{"compound": "CaSn2Bi2 intermetallic", "space_group": "#166", "method": "r²SCAN+rVV10", "permittivity at 633 nm (ε1)": 18, "permittivity at 633 nm (ε2)": 38}
{"compound": "strontium rhodium zinc boride SrRh2Zn2B", "space_group": "#123", "method": "r2SCAN meta-GGA", "permittivity at 633 nm (ε1)": -1.3, "permittivity at 633 nm (ε2)": 14}